Calculated properties

| compound | symmetry | method | ħω_p [eV] | root-mean-square Fermi velocity [×10⁵ m/s] | ρλ [×10⁻¹⁶ Ω m²] | minimum unscreened plasma frequency [eV] | maximum plasma frequency [eV] | figure of merit ρλ along the optimal transport axis [×10⁻¹⁶ Ω m²] |
|---|---|---|---|---|---|---|---|---|
| NiPt3Si4 | P21/m | DFT-r2SCAN | 4.37 | 6.47 | 17.4 | 3.70 | 4.77 | 13.6 |
| BaTl2 | P6_3/mmc, No. 194 | DFT-r2SCAN | 1.71 | 5.93 | 110 | 1.31 | 1.88 | 95.1 |
| Au8Sn3Bi3 | C2/m, No. 12 | DFT-r2SCAN | 4.58 | 7.03 | 17.8 | 3.07 | 5.34 | 14.2 |
| Rb3Ag2CdCl9 | P-3m1, No. 164 | r2SCAN+rVV10 | 1.70 | 3.62 | 67.2 | 1.44 | 1.81 | 60.1 |